formula, space group, theory, remark, result
Ba2InSbO6, R-3, r²SCAN, doubtful, "conventional cell volume (hexagonal axes, 30 atoms) 427.5 Å³"
Ta2V3, Fmmm, PBEsol, -, conventional cell volume (Z = 4) 298.6 Å³